Calculated properties

crystal, space group, functional, energy above the convex hull [meV/atom], cohesive energy of the solid [eV per atom], density of states at the Fermi energy [per eV per atom], band-structure Sommerfeld coefficient γ_band [mJ/(mol K²)], ρ_calc [g/cm3]
yttrium bromide (Y₅Br₈), C2/m, r2SCAN+rVV10, 54, 4.33, 0.26, 8.1, 4.41